Calculated properties

We ran r2SCAN meta-GGA on Ni43Au14Al2 [P-3] (remark: the magnetic order is undecided) and found that its total spin moment is 28.84 μB per formula unit.

When Pr4Sc5Rh7O24 [P21/c] is calculated with r2SCAN meta-GGA (remark: 4f moments left out), the total spin moment is 0.00 μB per formula unit.

When La4Mg7Ge6 [C2/m] is calculated with DFT (PBEsol), the total spin moment is 0.00 μB per formula unit.

We ran r2SCAN meta-GGA on AlHF2 [Cc] and found that its total spin moment is 0.00 μB per formula unit.